crystal  symmetry  functional  result
Tb₂MgNi₂Cd₂  Cmmm, #65  DFT (r2SCAN)  unit cell volume 287.7 Å³; number of atoms in the cell 14; volume per atom 20.55 Å³
BaCaF₄  P4/mmm, #123  DFT-PBE  unit cell volume 102.9 Å³; number of formula units Z 1
HfTeH₂  P4/mmm, #123  DFT-PBEsol  unit cell volume (Z = 1) 81.27 Å³
InGaAl2P4  P3m1  DFT (LDA)  unit cell volume 168.1 Å³; number of formula units Z 1; volume per atom 21.01 Å³
Lu₆Zn₂₃  Fm3̄m, #225  DFT (r2SCAN)  unit cell volume (Z = 4) 1900 Å³; volume per atom 16.38 Å³
SrPdSi₃  I4mm, #107  DFT (r2SCAN)  unit cell volume 186.1 Å³; number of atoms in the cell 10
Li2YZr2N4  R-3m  DFT (r2SCAN)  unit cell volume (hexagonal axes, 27 atoms) 309.7 Å³
InScO₃  P6₃/mmc, #194  DFT-PBEsol  unit cell volume (Z = 2) 127.2 Å³
orthorhombic SrZrO₃  Pnma, #62  SevenNet-l3i5 (machine-learned potential)  unit cell volume (20 atoms) 286.7 Å³
TaRuCo₂  P4/mmm, #123  PET-OMat-S (machine-learned potential)  unit cell volume 51.92 Å³; number of atoms in the cell 4
Si  Ia-3  PET-MAD-S 1.6 (machine-learned potential)  unit cell volume 293.7 Å³; number of atoms in the cell 16
cubic perovskite CaRuO₃  -  MACE-MPA-0 (machine-learned potential)  unit cell volume (Z = 1) 60.95 Å³